Calculated properties

ThCoGa (P-62m)
functional: r2SCAN
electric field gradient (EFG) V_zz at thorium nuclei: 35.8 ×10²¹ V/m²
thorium electric field gradient (EFG) asymmetry parameter: 0.18
absolute value of the nuclear quadrupole coupling constant of thorium: 2691 MHz
highest NQR transition frequency for Th: 802 MHz
electric field gradient (EFG) V_zz at gallium nuclei: -5.68 ×10²¹ V/m²
gallium electric field gradient (EFG) asymmetry parameter: 0.25

Mg(BC4N4)2·2H2O (I-42d, No. 122)
functional: r2SCAN+rVV10
electric field gradient (EFG) V_zz at hydrogen nuclei: 3.47 ×10²¹ V/m²
hydrogen electric field gradient (EFG) asymmetry parameter: 0.14
absolute value of the nuclear quadrupole coupling constant of hydrogen: 0.240 MHz
highest NQR transition frequency for H: 0.188 MHz

C18H20Ag2N8 (P-1)
functional: r2SCAN+rVV10
electric field gradient (EFG) V_zz at silver nuclei: -34.5 ×10²¹ V/m²
silver electric field gradient (EFG) asymmetry parameter: 0.06

ordered Ta1.5Nb1.5Ru (Immm, No. 71)
functional: r2SCAN
electric field gradient (EFG) V_zz at ruthenium nuclei: -6.80 ×10²¹ V/m²
ruthenium electric field gradient (EFG) asymmetry parameter: 0.01
absolute value of the nuclear quadrupole coupling constant of ruthenium: 75.7 MHz
highest NQR transition frequency for Ru: 22.7 MHz

Ca5Ag2In (I4/mcm)
functional: r2SCAN
electric field gradient (EFG) V_zz at silver nuclei: -5.78 ×10²¹ V/m²
silver electric field gradient (EFG) asymmetry parameter: 0.26
electric field gradient (EFG) V_zz at indium nuclei: 1.97 ×10²¹ V/m²
indium electric field gradient (EFG) asymmetry parameter: 0.00
absolute value of the nuclear quadrupole coupling constant of indium: 36.8 MHz
highest NQR transition frequency for In: 6.13 MHz

Nb12PdAl3 (Pmmm, No. 47)
functional: r2SCAN
electric field gradient (EFG) V_zz at palladium nuclei: 1.23 ×10²¹ V/m²
palladium electric field gradient (EFG) asymmetry parameter: 0.48
absolute value of the nuclear quadrupole coupling constant of palladium: 19.7 MHz
highest NQR transition frequency for Pd: 5.66 MHz

Y3Ag4In2 (C2/m, No. 12)
functional: r2SCAN
electric field gradient (EFG) V_zz at indium nuclei: 17.1 ×10²¹ V/m²
indium electric field gradient (EFG) asymmetry parameter: 0.14
absolute value of the nuclear quadrupole coupling constant of indium: 319 MHz
highest NQR transition frequency for In: 53.1 MHz

Mg3MnIr2 (Fd-3m, No. 227)
functional: r2SCAN
electric field gradient (EFG) V_zz at magnesium nuclei: -2.46 ×10²¹ V/m²
magnesium electric field gradient (EFG) asymmetry parameter: 0.47
absolute value of the nuclear quadrupole coupling constant of magnesium: 11.8 MHz
highest NQR transition frequency for Mg: 3.42 MHz
electric field gradient (EFG) V_zz at manganese nuclei: -3.01 ×10²¹ V/m²
manganese electric field gradient (EFG) asymmetry parameter: 0.01

LiSr3Cd (Cmcm)
functional: r2SCAN
electric field gradient (EFG) V_zz at lithium nuclei: 0.01 ×10²¹ V/m²
electric field gradient (EFG) V_zz at cadmium nuclei: 1.30 ×10²¹ V/m²
cadmium electric field gradient (EFG) asymmetry parameter: 0.13

K3DyY2O6 (C2/m, No. 12)
functional: r2SCAN
electric field gradient (EFG) V_zz at yttrium nuclei: 8.35 ×10²¹ V/m²
yttrium electric field gradient (EFG) asymmetry parameter: 0.00

RbAgThS3 (Cmcm, No. 63)
functional: r2SCAN+rVV10
electric field gradient (EFG) V_zz at rubidium nuclei: 1.57 ×10²¹ V/m²
rubidium electric field gradient (EFG) asymmetry parameter: 0.04
absolute value of the nuclear quadrupole coupling constant of rubidium: 5.06 MHz
highest NQR transition frequency for Rb: 2.53 MHz
electric field gradient (EFG) V_zz at silver nuclei: -4.08 ×10²¹ V/m²
silver electric field gradient (EFG) asymmetry parameter: 0.19

LaAsSe (Cmce, No. 64)
functional: r2SCAN+rVV10
electric field gradient (EFG) V_zz at lanthanum nuclei: 4.62 ×10²¹ V/m²
lanthanum electric field gradient (EFG) asymmetry parameter: 0.44
absolute value of the nuclear quadrupole coupling constant of lanthanum: 23.0 MHz
highest NQR transition frequency for La: 4.84 MHz
electric field gradient (EFG) V_zz at arsenic nuclei: -34.7 ×10²¹ V/m²
arsenic electric field gradient (EFG) asymmetry parameter: 0.20